First-principles data

1. zinc blende manganese(II) selenide: r2SCAN mean force-constant self-term for Mn 100 N/m, mean force-constant self-term for Se 116 N/m
2. Ta2NbOs (Fm-3m): r2SCAN V/N 16.6 Å^3/atom
3. Sr2GeAs4 (I-42d): r2SCAN net spin moment 0.00 μB/atom
4. Ti2VSi3 (Amm2), biaxial ε∥ = -0.5%, (010) plane: r2SCAN V/N 13.8 Å^3/atom
5. BaTe3S6 (Cmc21): r²SCAN+rVV10 (remark: has imaginary modes) softest phonon mode frequency (negative if unstable) -27 cm-1, upper limit of the phonon spectrum 363 cm-1, highest zone-centre LO frequency 363 cm-1
6. Y3AlO (Pm-3m), spin-orbit: if heavy: isotropic Eliashberg theory in r²SCAN r2SCAN superconducting transition temperature from isotropic Eliashberg theory including any spin-orbit correction 0.7 K
7. CsNaTiO3 (Cmcm): r²SCAN's bands fitted to HSE06's (with spin-orbit coupling) band gap Eg used in the calculation (HSE06 including spin–orbit interaction, overlap counted as negative) 5.15 eV
8. CaCo2O4 (Pnma), La on Ca's site, in the growth that favours it most: r²SCAN with HSE06 band edges (remark: further charges may be stable) formation energy (charge +1, Fermi level at VBM) -0.44 eV, formation energy (charge 0, Fermi level at VBM) 2.07 eV
9. Ca2Mn2Ge2N (C2/m): r²SCAN + spin-orbit coupling anisotropy constant K 0.087 MJ/m³, E_MCA 0.034 meV per magnetic atom
10. ordered Hf0.5Ti1.5Fe (P4/mmm): r2SCAN (remark: metallic, and in good metals electrons carry most of the heat) Pugh's ratio B/G 1.86, longitudinal speed of sound 4.86 km/s, shear-wave speed cs 2.72 km/s, vm 3.03 km/s, ΘD 363 K, κ_min 0.93 W m⁻¹ K⁻¹
11. YZnSn2 (P4/nmm), (112) surface, ending in Sn over Y2Zn2Sn2: r2SCAN outward relaxation of surface Sn atoms relative to the slab center 0.11 angstrom
12. Li3Cr2TiSe6 (C2/m): r2SCAN energy above the convex hull 30 meV per atom, crystal binding energy relative to isolated atoms 3.82 eV per atom, density 4.75 g/cm^3
13. Zr3Zn3C (Fd-3m): r2SCAN modulus of rigidity 83.5 GPa, elastic modulus 207 GPa, ν 0.24, density 7.08 g/cm^3, bulk modulus −V(∂P/∂V) 134 GPa, Ranganathan–Ostoja-Starzewski anisotropy index 0.00
14. CdAu2O4 (I41/a): r2SCAN formation enthalpy -0.59 eV per atom
15. a-Hf–Si–O (20.3 at.% Hf, 13 at.% Si and 66.7 at.% O): r²SCAN+rVV10 (remark: a learned potential made the glass) harmonic heat capacity at 100 K 0.137 J/g·K, harmonic heat capacity at 150 K 0.206 J/g·K, harmonic heat capacity at 200 K 0.262 J/g·K, harmonic heat capacity at 250 K 0.306 J/g·K, harmonic heat capacity at room temperature 0.340 J/g·K, harmonic heat capacity at 400 K 0.388 J/g·K
16. AcInO2Se (P21/m): r2SCAN energy above the convex hull 55 meV per atom, crystal binding energy relative to isolated atoms 5.19 eV per atom, density 6.54 g/cm^3, energy of formation including the spin-orbit interaction -2.361 eV per atom